compound & space group & method & result \\
\hline
La$_{3}$MgAlS$_{7}$ & P6$_{3}$ & r2SCAN meta-GGA & square root of the c-axis mean-square displacement (MSD) of La at 298 K 0.101 Å; rms displacement of La perpendicular to c at 298 K 0.088 Å; square root of the c-axis mean-square displacement (MSD) of Mg at 298 K 0.090 Å; rms displacement of Mg perpendicular to c at 298 K 0.095 Å; square root of the c-axis mean-square displacement (MSD) of Al at 298 K 0.081 Å; rms displacement of Al perpendicular to c at 298 K 0.095 Å \\
MnV$_{2}$TeO$_{7}$ & P$\bar{1}$ & r²SCAN+U & u$_{rms}$(Mn) along a at 298 K 0.081 Å; square root of the b-axis mean-square displacement of Mn at 298 K 0.091 Å; square root of the c-axis mean-square displacement (MSD) of Mn at 298 K 0.084 Å; u$_{rms}$(V) along a at 298 K 0.068 Å; square root of the b-axis mean-square displacement of V at 298 K 0.071 Å; square root of the c-axis mean-square displacement (MSD) of V at 298 K 0.074 Å \\
Y2Si3O3N4 & P-421m & r2SCAN meta-GGA & square root of the c-axis mean-square displacement (MSD) of Y at 298 K 0.066 Å; rms displacement of Y perpendicular to c at 298 K 0.070 Å; square root of the c-axis mean-square displacement (MSD) of Si at 298 K 0.056 Å; rms displacement of Si perpendicular to c at 298 K 0.056 Å; square root of the c-axis mean-square displacement (MSD) of O at 298 K 0.062 Å; rms displacement of O perpendicular to c at 298 K 0.082 Å \\
churchite-(Y) (YPO$_{4}$·2H$_{2}$O) & - & r²SCAN+rVV10 & u$_{rms}$(P) along a at 298 K 0.064 Å; square root of the b-axis mean-square displacement of P at 298 K 0.078 Å; square root of the c-axis mean-square displacement (MSD) of P at 298 K 0.074 Å; u$_{rms}$(O) along a at 298 K 0.105 Å; square root of the b-axis mean-square displacement of O at 298 K 0.104 Å; square root of the c-axis mean-square displacement (MSD) of O at 298 K 0.103 Å \\
SrAg$_{2}$S$_{2}$ & P$\bar{3}$m1 & r2SCAN meta-GGA & square root of the c-axis mean-square displacement (MSD) of Ag at 298 K 0.144 Å; rms displacement of Ag perpendicular to c at 298 K 0.153 Å; square root of the c-axis mean-square displacement (MSD) of Sr at 298 K 0.104 Å; rms displacement of Sr perpendicular to c at 298 K 0.096 Å; square root of the c-axis mean-square displacement (MSD) of S at 298 K 0.100 Å; rms displacement of S perpendicular to c at 298 K 0.100 Å \\
Sr$_{3}$P$_{4}$O$_{13}$ & P$\bar{1}$ & r2SCAN meta-GGA & u$_{rms}$(Sr) along a at 298 K 0.089 Å; square root of the b-axis mean-square displacement of Sr at 298 K 0.102 Å; square root of the c-axis mean-square displacement (MSD) of Sr at 298 K 0.097 Å; u$_{rms}$(P) along a at 298 K 0.079 Å; square root of the b-axis mean-square displacement of P at 298 K 0.083 Å; square root of the c-axis mean-square displacement (MSD) of P at 298 K 0.083 Å \\
Sr3CaSn4O12 & Pm & r2SCAN meta-GGA & u$_{rms}$(Sn) along a at 298 K 0.053 Å; square root of the b-axis mean-square displacement of Sn at 298 K 0.053 Å; square root of the c-axis mean-square displacement (MSD) of Sn at 298 K 0.053 Å; u$_{rms}$(O) along a at 298 K 0.083 Å; square root of the b-axis mean-square displacement of O at 298 K 0.086 Å; square root of the c-axis mean-square displacement (MSD) of O at 298 K 0.087 Å \\
Pd$_{3}$P$_{2}$Se$_{6}$S$_{2}$ & P$\bar{3}$m1 & r²SCAN+rVV10 & square root of the c-axis mean-square displacement (MSD) of Pd at 298 K 0.123 Å; rms displacement of Pd perpendicular to c at 298 K 0.120 Å; square root of the c-axis mean-square displacement (MSD) of P at 298 K 0.111 Å; rms displacement of P perpendicular to c at 298 K 0.130 Å; square root of the c-axis mean-square displacement (MSD) of Se at 298 K 0.135 Å; rms displacement of Se perpendicular to c at 298 K 0.124 Å \\
Ca$_{2}$Ru$_{2}$O$_{7}$ & Ima2 & r2SCAN meta-GGA & u$_{rms}$(Ca) along a at 298 K 0.110 Å; square root of the b-axis mean-square displacement of Ca at 298 K 0.125 Å; square root of the c-axis mean-square displacement (MSD) of Ca at 298 K 0.083 Å; u$_{rms}$(Ru) along a at 298 K 0.057 Å; square root of the b-axis mean-square displacement of Ru at 298 K 0.058 Å; square root of the c-axis mean-square displacement (MSD) of Ru at 298 K 0.053 Å \\
MnPtPaO6 & C2/c & r2SCAN meta-GGA & u$_{rms}$(Pa) along a at 298 K 0.059 Å; square root of the b-axis mean-square displacement of Pa at 298 K 0.058 Å; square root of the c-axis mean-square displacement (MSD) of Pa at 298 K 0.086 Å; u$_{rms}$(O) along a at 298 K 0.078 Å; square root of the b-axis mean-square displacement of O at 298 K 0.081 Å; square root of the c-axis mean-square displacement (MSD) of O at 298 K 0.084 Å \\
LiAlCl$_{4}$ & P2$_{1}$/c & r2SCAN meta-GGA & u$_{rms}$(Li) along a at 298 K 0.198 Å; square root of the b-axis mean-square displacement of Li at 298 K 0.245 Å; square root of the c-axis mean-square displacement (MSD) of Li at 298 K 0.218 Å; u$_{rms}$(Al) along a at 298 K 0.142 Å; square root of the b-axis mean-square displacement of Al at 298 K 0.181 Å; square root of the c-axis mean-square displacement (MSD) of Al at 298 K 0.156 Å \\
CaVF$_{5}$ & C2/c & r²SCAN+U & u$_{rms}$(F) along a at 298 K 0.143 Å; square root of the b-axis mean-square displacement of F at 298 K 0.135 Å; square root of the c-axis mean-square displacement (MSD) of F at 298 K 0.145 Å \\
SrMn$_{2}$(P$_{2}$O$_{7}$)$_{2}$ & P$\bar{1}$ & r²SCAN+U & u$_{rms}$(Sr) along a at 298 K 0.121 Å; square root of the b-axis mean-square displacement of Sr at 298 K 0.094 Å; square root of the c-axis mean-square displacement (MSD) of Sr at 298 K 0.110 Å; u$_{rms}$(Mn) along a at 298 K 0.070 Å; square root of the b-axis mean-square displacement of Mn at 298 K 0.074 Å; square root of the c-axis mean-square displacement (MSD) of Mn at 298 K 0.075 Å \\
CrSnO4 & P21/c & r²SCAN+U & u$_{rms}$(O) along a at 298 K 0.073 Å; square root of the b-axis mean-square displacement of O at 298 K 0.073 Å; square root of the c-axis mean-square displacement (MSD) of O at 298 K 0.071 Å \\
SrMn$_{2}$As$_{2}$ & I4/mmm & r2SCAN meta-GGA & square root of the c-axis mean-square displacement (MSD) of Sr at 298 K 0.129 Å; rms displacement of Sr perpendicular to c at 298 K 0.119 Å; square root of the c-axis mean-square displacement (MSD) of Mn at 298 K 0.110 Å; rms displacement of Mn perpendicular to c at 298 K 0.095 Å; square root of the c-axis mean-square displacement (MSD) of As at 298 K 0.096 Å; rms displacement of As perpendicular to c at 298 K 0.099 Å \\
ordered Ge$_{0.3125}$Si$_{0.6875}$ & Cm & r2SCAN meta-GGA & u$_{rms}$(Ge) along a at 298 K 0.078 Å; square root of the b-axis mean-square displacement of Ge at 298 K 0.081 Å; square root of the c-axis mean-square displacement (MSD) of Ge at 298 K 0.080 Å; u$_{rms}$(Si) along a at 298 K 0.077 Å; square root of the b-axis mean-square displacement of Si at 298 K 0.081 Å; square root of the c-axis mean-square displacement (MSD) of Si at 298 K 0.080 Å \\
novgorodovaite (Ca$_{2}$(C$_{2}$O$_{4}$)Cl$_{2}$·2H$_{2}$O) & - & r2SCAN meta-GGA & u$_{rms}$(Ca) along a at 298 K 0.087 Å; square root of the b-axis mean-square displacement of Ca at 298 K 0.094 Å; square root of the c-axis mean-square displacement (MSD) of Ca at 298 K 0.100 Å; u$_{rms}$(H) along a at 298 K 0.167 Å; square root of the b-axis mean-square displacement of H at 298 K 0.169 Å; square root of the c-axis mean-square displacement (MSD) of H at 298 K 0.183 Å \\
SrLaCuTe$_{2}$S & Cmcm & r²SCAN+rVV10 & u$_{rms}$(Cu) along a at 298 K 0.310 Å; square root of the b-axis mean-square displacement of Cu at 298 K 0.122 Å; square root of the c-axis mean-square displacement (MSD) of Cu at 298 K 0.112 Å; u$_{rms}$(Te) along a at 298 K 0.096 Å; square root of the b-axis mean-square displacement of Te at 298 K 0.092 Å; square root of the c-axis mean-square displacement (MSD) of Te at 298 K 0.102 Å \\
MnCN$_{2}$ & R$\bar{3}$m & r2SCAN meta-GGA & square root of the c-axis mean-square displacement (MSD) of Mn at 298 K 0.082 Å; rms displacement of Mn perpendicular to c at 298 K 0.090 Å; square root of the c-axis mean-square displacement (MSD) of C at 298 K 0.069 Å; rms displacement of C perpendicular to c at 298 K 0.090 Å; square root of the c-axis mean-square displacement (MSD) of N at 298 K 0.071 Å; rms displacement of N perpendicular to c at 298 K 0.106 Å \\
Sc$_{4}$AsTe$_{3}$ & Cmmm & r2SCAN meta-GGA & u$_{rms}$(Te) along a at 298 K 0.090 Å; square root of the b-axis mean-square displacement of Te at 298 K 0.090 Å; square root of the c-axis mean-square displacement (MSD) of Te at 298 K 0.090 Å \\
LiPdGaF$_{6}$ & P$\bar{3}$1c & r2SCAN meta-GGA & square root of the c-axis mean-square displacement (MSD) of F at 298 K 0.108 Å; rms displacement of F perpendicular to c at 298 K 0.099 Å \\
V$_{2}$O$_{2}$(CN$_{2}$) & P$\bar{3}$m1 & r2SCAN meta-GGA & square root of the c-axis mean-square displacement (MSD) of N at 298 K 0.066 Å; rms displacement of N perpendicular to c at 298 K 0.100 Å \\
La$_{3}$Fe$_{2}$O$_{10}$ & C2/m & r²SCAN+U & u$_{rms}$(O) along a at 298 K 0.091 Å; square root of the b-axis mean-square displacement of O at 298 K 0.089 Å; square root of the c-axis mean-square displacement (MSD) of O at 298 K 0.093 Å \\
Cs2CrO4 & Pnma & r2SCAN meta-GGA & u$_{rms}$(Cs) along a at 298 K 0.147 Å; square root of the b-axis mean-square displacement of Cs at 298 K 0.149 Å; square root of the c-axis mean-square displacement (MSD) of Cs at 298 K 0.148 Å; u$_{rms}$(Cr) along a at 298 K 0.120 Å; square root of the b-axis mean-square displacement of Cr at 298 K 0.123 Å; square root of the c-axis mean-square displacement (MSD) of Cr at 298 K 0.121 Å \\
Nd$_{3}$FeGaS$_{7}$ & P6$_{3}$ & r2SCAN meta-GGA & square root of the c-axis mean-square displacement (MSD) of Nd at 298 K 0.099 Å; rms displacement of Nd perpendicular to c at 298 K 0.093 Å; square root of the c-axis mean-square displacement (MSD) of Fe at 298 K 0.099 Å; rms displacement of Fe perpendicular to c at 298 K 0.115 Å; square root of the c-axis mean-square displacement (MSD) of Ga at 298 K 0.081 Å; rms displacement of Ga perpendicular to c at 298 K 0.097 Å \\
Sr$_{2}$Ca(BO$_{3}$)$_{2}$ & C2/m & r2SCAN meta-GGA & u$_{rms}$(B) along a at 298 K 0.073 Å; square root of the b-axis mean-square displacement of B at 298 K 0.077 Å; square root of the c-axis mean-square displacement (MSD) of B at 298 K 0.082 Å; u$_{rms}$(O) along a at 298 K 0.089 Å; square root of the b-axis mean-square displacement of O at 298 K 0.091 Å; square root of the c-axis mean-square displacement (MSD) of O at 298 K 0.111 Å \\
Cs$_{2}$TiOF$_{4}$ & Cmcm & r2SCAN meta-GGA & u$_{rms}$(O) along a at 298 K 0.161 Å; square root of the b-axis mean-square displacement of O at 298 K 0.132 Å; square root of the c-axis mean-square displacement (MSD) of O at 298 K 0.249 Å; u$_{rms}$(F) along a at 298 K 0.188 Å; square root of the b-axis mean-square displacement of F at 298 K 0.228 Å; square root of the c-axis mean-square displacement (MSD) of F at 298 K 0.185 Å \\
BaGd$_{2}$PtO$_{5}$ & P4/mbm & r2SCAN meta-GGA & square root of the c-axis mean-square displacement (MSD) of O at 298 K 0.087 Å; rms displacement of O perpendicular to c at 298 K 0.095 Å \\
BaBe$_{2}$(BO$_{3}$)$_{2}$ & Fddd & r2SCAN meta-GGA & u$_{rms}$(B) along a at 298 K 0.088 Å; square root of the b-axis mean-square displacement of B at 298 K 0.073 Å; square root of the c-axis mean-square displacement (MSD) of B at 298 K 0.073 Å; u$_{rms}$(O) along a at 298 K 0.117 Å; square root of the b-axis mean-square displacement of O at 298 K 0.083 Å; square root of the c-axis mean-square displacement (MSD) of O at 298 K 0.081 Å \\
Zn3BeS4 & R3m & r2SCAN meta-GGA & square root of the c-axis mean-square displacement (MSD) of Zn at 298 K 0.098 Å; rms displacement of Zn perpendicular to c at 298 K 0.100 Å; square root of the c-axis mean-square displacement (MSD) of Be at 298 K 0.093 Å; rms displacement of Be perpendicular to c at 298 K 0.104 Å; square root of the c-axis mean-square displacement (MSD) of S at 298 K 0.084 Å; rms displacement of S perpendicular to c at 298 K 0.087 Å \\
BaSr$_{2}$O$_{3}$ & Immm & r2SCAN meta-GGA & u$_{rms}$(O) along a at 298 K 0.099 Å; square root of the b-axis mean-square displacement of O at 298 K 0.100 Å; square root of the c-axis mean-square displacement (MSD) of O at 298 K 0.097 Å \\
Na$_{2}$HPO$_{3}$ & P2$_{1}$/c & r2SCAN meta-GGA & u$_{rms}$(Na) along a at 298 K 0.133 Å; square root of the b-axis mean-square displacement of Na at 298 K 0.131 Å; square root of the c-axis mean-square displacement (MSD) of Na at 298 K 0.123 Å; u$_{rms}$(H) along a at 298 K 0.175 Å; square root of the b-axis mean-square displacement of H at 298 K 0.149 Å; square root of the c-axis mean-square displacement (MSD) of H at 298 K 0.185 Å \\